Computed values

| Formula | Symmetry | Theory | Plasma frequency [eV] | Rms Fermi velocity [×10⁵ m/s] | Resistivity times mean free path [×10⁻¹⁶ Ω m²] |
|---|---|---|---|---|---|
| cubic TiTa₃N₄ | #221 | r2SCAN | 10.41 | 10.3 | 4.77 |